Computed values

[an optimally tuned hybrid (PBE-based, with a spin-orbit correction)] LuAlO3 (Pnma): calculated excess of the least direct gap over the band gap, by the optimally tuned hybrid = 0.00 eV
[r2SCAN+rVV10] Ca2AsI (R-3m), T = 600 K: median free path (heat carriers) = 4.7 nm, median speed (heat carriers) = 2.0 km/s, median lifetime (heat carriers) = 2.8 ps
[r²SCAN] Sc2RuAu (P4/mmm): nearest neighbours (Sc–Ru) = 2.77 Å, nearest neighbours (Sc–Au) = 2.93 Å
[r2SCAN+rVV10] Tb10B2Br15 (P-1): elastic constant (C45) = 2.5 GPa, elastic constant (C46) = 1.4 GPa, elastic constant (C56) = 2.4 GPa
[r²SCAN] SrMg3Ni (Pm-3m): reflectance (450 nm) = 64 %, reflectance (550 nm) = 59 %, reflectance (633 nm) = 55 %, reflectance (650 nm) = 53 %
[r2SCAN+rVV10] YHfSnN3 (Pnma): calculated band gap = 1.8 eV
[r²SCAN] Y2Cu2Sn (P4/mbm): states at Fermi level with spin-orbit coupling = 0.54 per eV per atom
[optB88-vdW] K2NaFeO3 (Cmme): largest spin moment on one atom = 3.636 μB
[r²SCAN] FeCo2Ni (I-4m2): states at the Fermi level per eV per atom of its element (Fe 3d) = 0.36, states at the Fermi level per eV per atom of its element (Co 3d) = 0.68, states at the Fermi level per eV per atom of its element (Ni 3d) = 0.61
[r²SCAN] WMo3 (Cmmm): nearest neighbours (Mo–Mo) = 2.73 Å, nearest neighbours (W–W) = 2.73 Å
[r2SCAN with spin–orbit coupling] AgCuIn2S4 (I-4) (remark: The undoped crystal's own electrons and holes change the coefficient by 10 μV/K or more up to 10¹⁹ per cm³ at 600 K and up to 10¹⁹ at 900 K, and the second set's often at heavier doping and lower temperature too. Those values, of which some even have their sign reversed, hang on the gap, and on giving electrons and holes the same relaxation time. r2SCAN usually makes a gap too narrow. HSE06 gives these bands a gap of 1.26 eV): undoped Seebeck coefficient with scattering by density of states (300 K) = -697 μV/K, undoped Seebeck coefficient with scattering by density of states (600 K) = -322 μV/K, undoped Seebeck coefficient with scattering by density of states (900 K) = -200 μV/K
[r2SCAN+U] Fe5(PO4)4 (P-1): shear modulus = 44 GPa, Young's modulus = 111 GPa